{"formula": "KAsSeS", "sg": "Cc, monoclinic", "xc": "r2SCAN+rVV10", "electron DOS mass mde [mₑ]": 2.3, "effective density of states in the conduction band at 300 K [per cm³]": 8.8e+19, "CB1–CB2 separation [eV]": 0.83, "hole effective mass mp* [mₑ]": 1.8, "hole density-of-states effective mass [mₑ]": 3.1, "valence band effective density of states Nv at 300 K [per cm³]": 1.4e+20}
{"formula": "RbLi2Sb", "sg": "Pmmn", "xc": "r2SCAN+rVV10", "electron DOS mass mde [mₑ]": 0.29, "effective density of states in the conduction band at 300 K [per cm³]": 3.9e+18, "CB1–CB2 separation [eV]": 0.61, "hole effective mass mp* [mₑ]": 0.46, "hole density-of-states effective mass [mₑ]": 1.0, "valence band effective density of states Nv at 300 K [per cm³]": 2.6e+19}
{"formula": "RbY(TeO3)2", "sg": "Pnma", "xc": "r²SCAN", "electron DOS mass mde [mₑ]": 1.9, "effective density of states in the conduction band at 300 K [per cm³]": 6.4e+19, "CB1–CB2 separation [eV]": 0.03, "hole effective mass mp* [mₑ]": 1.8, "hole density-of-states effective mass [mₑ]": 2.1, "valence band effective density of states Nv at 300 K [per cm³]": 7.5e+19}
{"formula": "CeFeBr6", "sg": "P-31m, trigonal", "xc": "r2SCAN+U+rVV10", "electron DOS mass mde [mₑ]": 20, "effective density of states in the conduction band at 300 K [per cm³]": 2.2e+21, "splitting between the lowest CB and the next like-spin CB [eV]": 0.04, "hole effective mass mp* [mₑ]": 11, "hole density-of-states effective mass [mₑ]": 11, "valence band effective density of states Nv at 300 K [per cm³]": 9.1e+20}
{"formula": "Ba2PuO3", "sg": "Cmc21, orthorhombic", "xc": "r²SCAN", "electron DOS mass mde [mₑ]": 4.5, "effective density of states in the conduction band at 300 K [per cm³]": 2.4e+20, "splitting between the lowest CB and the next like-spin CB [eV]": 0.16, "hole effective mass mp* [mₑ]": 37, "hole density-of-states effective mass [mₑ]": 18, "valence band effective density of states Nv at 300 K [per cm³]": 1.9e+21}
{"formula": "Sc2Cl3", "sg": "C2/m", "xc": "r2SCAN+rVV10", "electron DOS mass mde [mₑ]": 4.2, "effective density of states in the conduction band at 300 K [per cm³]": 2.1e+20, "CB1–CB2 separation [eV]": 0.03, "hole effective mass mp* [mₑ]": 3.8, "hole density-of-states effective mass [mₑ]": 4.1, "valence band effective density of states Nv at 300 K [per cm³]": 2.1e+20}
{"formula": "Mg14ZnNiO16", "sg": "P4/mmm, tetragonal", "xc": "r2SCAN+U", "electron DOS mass mde [mₑ]": 17, "effective density of states in the conduction band at 300 K [per cm³]": 1.7e+21, "splitting between the lowest CB and the next like-spin CB [eV]": 0.02, "hole effective mass mp* [mₑ]": 2.1, "hole density-of-states effective mass [mₑ]": 3.6, "valence band effective density of states Nv at 300 K [per cm³]": 1.7e+20}
{"formula": "KLiZnSe2", "sg": "I-4m2", "xc": "r²SCAN", "electron DOS mass mde [mₑ]": 0.23, "effective density of states in the conduction band at 300 K [per cm³]": 2.7e+18, "CB1–CB2 separation [eV]": 1.36, "hole effective mass mp* [mₑ]": 1.1, "hole density-of-states effective mass [mₑ]": 4.4, "valence band effective density of states Nv at 300 K [per cm³]": 2.3e+20}
{"formula": "Rb2SiTeSe2", "sg": "C2/m, monoclinic", "xc": "r2SCAN+rVV10", "electron DOS mass mde [mₑ]": 0.92, "effective density of states in the conduction band at 300 K [per cm³]": 2.2e+19, "CB1–CB2 separation [eV]": 0.84, "hole effective mass mp* [mₑ]": 1.2, "hole density-of-states effective mass [mₑ]": 1.2, "valence band effective density of states Nv at 300 K [per cm³]": 3.2e+19}
{"formula": "Cd3MnCl8", "sg": "R-3m, rhombohedral", "xc": "r2SCAN+U+rVV10", "electron DOS mass mde [mₑ]": 0.40, "effective density of states in the conduction band at 300 K [per cm³]": 6.5e+18, "splitting between the lowest CB and the next like-spin CB [eV]": 0.57, "hole effective mass mp* [mₑ]": 2.6, "hole density-of-states effective mass [mₑ]": 3.4, "valence band effective density of states Nv at 300 K [per cm³]": 1.6e+20}
{"formula": "C13H14N4O3S", "sg": "P-1, triclinic", "xc": "r2SCAN+rVV10", "electron DOS mass mde [mₑ]": 5.5, "effective density of states in the conduction band at 300 K [per cm³]": 3.2e+20, "CB1–CB2 separation [eV]": 0.00, "hole effective mass mp* [mₑ]": 20, "hole density-of-states effective mass [mₑ]": 12, "valence band effective density of states Nv at 300 K [per cm³]": 1.1e+21}
{"formula": "C7H8O4", "sg": "P21/c, monoclinic", "xc": "r2SCAN+rVV10", "electron DOS mass mde [mₑ]": 23, "effective density of states in the conduction band at 300 K [per cm³]": 2.8e+21, "CB1–CB2 separation [eV]": 0.00, "hole effective mass mp* [mₑ]": 6.9, "hole density-of-states effective mass [mₑ]": 13, "valence band effective density of states Nv at 300 K [per cm³]": 1.1e+21}
{"formula": "C11H9BrN2O2", "sg": "P-1, triclinic", "xc": "r2SCAN+rVV10", "electron DOS mass mde [mₑ]": 11, "effective density of states in the conduction band at 300 K [per cm³]": 9.4e+20, "CB1–CB2 separation [eV]": 0.00, "hole effective mass mp* [mₑ]": 4.9, "hole density-of-states effective mass [mₑ]": 7.4, "valence band effective density of states Nv at 300 K [per cm³]": 5.1e+20}
{"formula": "CuCrF6", "sg": "R-3", "xc": "r2SCAN+U", "electron DOS mass mde [mₑ]": 16, "effective density of states in the conduction band at 300 K [per cm³]": 1.6e+21, "splitting between the lowest CB and the next like-spin CB [eV]": 0.00, "separation between Ec↑ and Ec↓ [eV]": 3.71, "hole effective mass mp* [mₑ]": 3.1, "hole density-of-states effective mass [mₑ]": 5.6}
{"formula": "AgZnNiF6", "sg": "C2/c, monoclinic", "xc": "r2SCAN+U", "electron DOS mass mde [mₑ]": 3.0, "effective density of states in the conduction band at 300 K [per cm³]": 1.3e+20, "splitting between the lowest CB and the next like-spin CB [eV]": 0.15, "separation between Ec↑ and Ec↓ [eV]": 3.44, "hole effective mass mp* [mₑ]": 5.1, "hole density-of-states effective mass [mₑ]": 4.8}
{"formula": "La6MoO12", "sg": "R-3, rhombohedral", "xc": "r²SCAN", "electron DOS mass mde [mₑ]": 16, "effective density of states in the conduction band at 300 K [per cm³]": 1.6e+21, "CB1–CB2 separation [eV]": 0.03, "hole effective mass mp* [mₑ]": 5.5, "hole density-of-states effective mass [mₑ]": 15, "valence band effective density of states Nv at 300 K [per cm³]": 1.4e+21}